| Crystal | Space group | Theory | Mn spin moment [μ_B] |
|---|---|---|---|
| tetragonal ZnMn2O4 | #141 | B3LYP | 3.28 |